Calculated properties

Mg₁₄CdMnO₁₆ [P4/mmm] was studied in r²SCAN+U, where its formation enthalpy equals -2.83 eV per atom.
Within DFT-r2SCAN, calcium silicon nitride [P2₁/c] is found to have a formation enthalpy of -1.42 eV per atom.